First-principles data

[r2SCAN] B1 Ga3 N1 P3 (Amm2, orthorhombic): V/N = 15.6 Å³ per atom
[r2SCAN+rVV10] K2SnSeS (P21/m): absolute value of the nuclear quadrupole coupling constant of sulfur = 17.3 MHz, position of the highest-frequency peak in the sulfur NQR spectrum = 8.70 MHz
[r2SCAN with HSE06 band edges] Be1 Na2 O4 Si1 (P21/c, monoclinic), V_O, site 4e at 0.06 0.24 0.38 (remark: further charges may be stable): full width at half maximum of the emission band at 300 K for electron capture at charge +1 = 0.82 eV
[HSE06] Ag1 O8 Sr1 W2 (P-1, triclinic): max abs(m) in Ag atomic spheres = 0.49 μB
[PBEsol] Ag1 Ni1 Pt2 (R-3m, rhombohedral), (11-20) facet, 6.8 Å film: specific surface energy = 2.03 J/m2
[r2SCAN] Au1 Ga3 V12 (Pmmm, orthorhombic): magnetic moment per atom = 0.00 Bohr magnetons per atom
[r2SCAN+rVV10 with HSE06 band edges] Pd(111) in contact with corundum-type Al2O3(11−20): barrier height ΦBn = 3.75 eV
[r2SCAN+rVV10] As1 Te1 (P-3m1, trigonal): electronic density of states N(EF) with SO coupling = 0.03 per eV per atom
[r2SCAN] RhO(PO4) (C2/c): ωp = 2.59 eV, RMS Fermi velocity = 3.27 ×10⁵ m/s, resistivity–mean free path product (ρλ) = 25.9 ×10⁻¹⁶ Ω m², plasma frequency along the direction where it is lowest = 1.15 eV, largest principal value of ωp = 4.04 eV, figure of merit ρλ along the optimal transport axis = 11.7 ×10⁻¹⁶ Ω m²
[r2SCAN] scheelite ErVO4 (remark: 4f moments left out): magnetic moment per atom = 0.00 Bohr magnetons per atom
[r2SCAN] Hf1 Pt2 Sn2 Zr1 (Pm, monoclinic): energy above the hull (EAH) = 0.0 meV atom⁻¹, cohesive energy Ec = 6.11 eV per atom, mass density = 11.58 g/cm³, ΔHf (incl. SOC) = -1.118 eV per atom
[r2SCAN] Ba1 In2 Mg1 Rh1 (P4/mmm, tetragonal): magnetic moment per atom = 0.14 Bohr magnetons per atom
[PBEsol] Cd1 O8 Sc4 Zn1 (F-43m, cubic): incompressibility = 157 GPa
[r2SCAN] Al2 Cu1 Rh3 (P4/mmm, tetragonal): V/N = 13.0 Å³ per atom
[HSE06 + SOC] Be1 O4 Y2 (Pnma, orthorhombic), holes in the valence band: absolute Seebeck coefficient S(T = 600 K) at doping level N = 1e+18 cm⁻³ = 755 μV/K, absolute Seebeck coefficient S(T = 600 K) at doping level N = 1e+19 cm⁻³ = 557 μV/K, absolute Seebeck coefficient S(T = 600 K) at doping level N = 1e+20 cm⁻³ = 361 μV/K, absolute Seebeck coefficient S(T = 600 K) at doping level N = 1e+21 cm⁻³ = 182 μV/K
[r2SCAN] Bi1 Li4 O6 Sc1 (C2, monoclinic): energy above the hull (EAH) = 20 meV atom⁻¹, cohesive energy Ec = 4.65 eV per atom, mass density = 5.12 g/cm³, ΔHf (incl. SOC) = -2.141 eV per atom